DFT results

## Zr2Ni2Cu2GaAl (space group #115)
r2SCAN results
Cu NQCC (absolute value): 1.96 MHz
highest zero-field quadrupole resonance frequency of the Cu nuclei: 1.12 MHz
EFG Vzz (Ga): 0.26 ×10²¹ V/m²
electric field gradient asymmetry η at the gallium nucleus: 0.00
Ga NQCC (absolute value): 1.09 MHz
highest zero-field quadrupole resonance frequency of the Ga nuclei: 0.544 MHz

## zircon-type hafnium silicate, complex formed by phosphorus substituting for silicon and titanium substituting for hafnium
HSE06 results
remark: P_Si–Ti_Hf(-5) may not be converged; some electrons of P_Si(-3) may be the host's own
pairing energy for P_{Si}³⁻ + Ti_{Hf}²⁻ ⇌ (P_{Si}–Ti_{Hf})⁵⁻ (positive means attraction): -0.78 eV